Formula & Space group & Theory & Result \\
\hline
Sr2MnZnO2Se2 & Cm & DFT-r2SCAN & unit cell volume 336.0 Å³; number of atoms in the cell 16; volume per atom 21.00 Å³ \\
ordered AlTe$_{0.5}$Se$_{0.25}$S$_{0.25}$ & Cm & PET-OMAD-S (machine-learned potential) & conventional cell volume (16 atoms) 383.1 Å³; volume per atom 23.94 Å³ \\
silver lithium strontium phosphide Ag$_{2}$Li$_{2}$SrP$_{2}$ & R$\bar{3}$m & DFT-r2SCAN & cell volume V (hexagonal axes, 21 atoms) 390.6 Å³ \\
ordered Lu$_{3}$Ga$_{0.5}$Al$_{0.5}$C & P4/mmm & DFT-PBEsol & unit-cell volume 203.6 Å³; number of atoms in the cell 10; volume per atom 20.36 Å³ \\